Computed values

CdHgZnS$_3$ (cadmium mercury zinc sulfide) (Imm2) was studied in PET-OMAD-S (machine-learned potential), where its Hill-averaged shear modulus G$_H$ equals 20.51 GPa, its VRH Young's modulus equals 55.62 GPa, its Poisson's ratio from the Hill-averaged bulk and shear moduli equals 0.356, its speed of sound (longitudinal, polycrystalline) equals 4.002 km s⁻¹, its isotropic aggregate V$_S$ equals 1.892 km s⁻¹ and its Debye temperature derived from elastic moduli equals 223.1 K.
Within LDA, In$_2$Ga$_2$As$_3$Sb (P3m1) is found to have a Hill-averaged shear modulus G$_H$ of 28.51 GPa, a VRH Young's modulus of 73.61 GPa, a single-crystal elastic constant C11 of 96.21 GPa, a single-crystal elastic constant C12 of 42.80 GPa, a single-crystal elastic constant C13 of 30.85 GPa and a single-crystal elastic constant C33 of 128.6 GPa.